DFT results

IrPtRh4Ni2Al8 in Imm2 by r²SCAN → volume of the conventional unit cell 419.4 Å³, number of formula units Z 2
MnLaSbO<sub>6</sub> in P312, trigonal by HSE → cell volume V 118.0 Å³, number of atoms in the cell 9
Ni<sub>4</sub>SeTe<sub>3</sub> in P4mm, tetragonal by rev-vdW-DF2 → unit cell volume 156.5 Å³, number of atoms in the cell 8
Cu2O3 in Fdd2 by r²SCAN → cell volume 392.3 Å³, number of atoms in the cell 40
AlCu<sub>2</sub>Ru in F-43m, cubic by r²SCAN → volume of the conventional unit cell (Z = 4) 200.8 Å³
In3GaN4 in I-42m by vdW-DF3-opt1 → cell volume V (16 atoms) 231.0 Å³, volume per atom 14.44 Å³
molybdenum phosphide in P-6m2, hexagonal by MACE-MPA-0 (machine-learned potential) → conventional cell volume 28.38 Å³, number of atoms in the cell 2
ZnLi<sub>2</sub>Au in F-43m, cubic by WC → unit cell volume 228.1 Å³, number of atoms in the cell 16
AlGaLa<sub>2</sub>O<sub>6</sub> in C2/m, monoclinic by LDA → unit cell volume (20 atoms) 219.2 Å³, volume per atom 10.96 Å³
NiCoSi<sub>2</sub> in Pmn2<sub>1</sub>, orthorhombic by GGA-PBEsol → cell volume (Z = 2) 92.71 Å³, volume per atom 11.59 Å³
Sc<sub>5</sub>P<sub>4</sub>S in I4/mmm, tetragonal by PET-OMAD-S (machine-learned potential) → unit cell volume 357.4 Å³, number of atoms in the cell 20
NpNi2 in R-3m by LDA → volume of the unit cell (hexagonal axes, Z = 6) 240.0 Å³, volume per atom 13.34 Å³
uranium nitride in R-3m, rhombohedral by r²SCAN → cell volume (hexagonal axes, 6 atoms) 88.80 Å³
Al3P2As in Imm2 by GGA-PBE → cell volume 261.2 Å³, number of atoms in the cell 12
Na<sub>3</sub>TeO<sub>3</sub>F<sub>3</sub> in R3, rhombohedral by GGA-PBEsol → conventional cell volume (hexagonal axes, Z = 3) 407.3 Å³
Zn4P5I in I-4 by r²SCAN → volume of the unit cell (20 atoms) 417.0 Å³